Calculated properties

Ba2Pd3Zn5 in Ibam by r²SCAN -> energy of formation -0.46 eV/atom
Na3LaP2 in P-3m1 by r²SCAN -> energy of formation -0.86 eV/atom
Mg2TiPd3 in Cmmm by r²SCAN -> energy of formation -0.66 eV/atom
BiIn3Te6 in P-31m by r²SCAN+rVV10 -> energy of formation -0.35 eV/atom
Ga3P2Sb in Cm by MS-PBEl (remark: doubtful: it includes the strain energy of another functional's geometry) -> energy of formation -0.24 eV/atom
K3Sc3ZrSe8 in R-3m by r²SCAN+rVV10 -> energy of formation -1.84 eV/atom
CsGa3Se5 in P21/c by r²SCAN+rVV10 -> energy of formation -0.92 eV/atom
Cd30SnSe16S16 in Cm by r²SCAN+rVV10 -> energy of formation -0.72 eV/atom